Calculated properties

[r2SCAN meta-GGA] BaRu2O6 (No. 162), (2-1-12) facet: E_surf = 0.8 J/m²
[HSE06 hybrid DFT] CeNiAs2 (No. 139): magnitude of the largest Ce magnetic moment within atomic spheres = 0.99 Bohr magnetons, magnitude of the largest Ni magnetic moment within atomic spheres = 0.25 Bohr magnetons
[r2SCAN+rVV10] K6CoS4 (No. 186): mass-specific isochoric heat capacity at 298 K = 0.620 J/(g K)
[r2SCAN+rVV10] hexagonal Ti(0001)/wurtzite-stannite Cu2MgSiSe4(010) stack (remark: this method failed a lab check: work of separation): work of separation = 2.65 J/m²
[r2SCAN meta-GGA] Ca2MgPd3Al4 (No. 115): interband part of Im ε(ω) at a photon energy of 0.5 eV = 96, interband part of Im ε(ω) at a photon energy of 0.75 eV = 48, interband part of Im ε(ω) at a photon energy of 1 eV = 36, interband part of Im ε(ω) at a photon energy of 1.25 eV = 24, interband part of Im ε(ω) at a photon energy of 1.5 eV = 15, interband part of Im ε(ω) at a photon energy of 2 eV = 6.5
[DFT (PBEsol)] Zr4N3 (No. 160): formation energy from the elements = -1.7 eV per atom
[r2SCAN+rVV10] K3PrY2Te6 (C2/m) (remark: 4f levels left out): ΔE_hull = 3 meV per atom, theoretical density = 4.65 g cm⁻³, SOC-corrected formation energy = -1.653 eV per atom
[HSE06 hybrid DFT] Ag2ZnSiS2TeSe (No. 1): formation energy from the elements = -0.5 eV per atom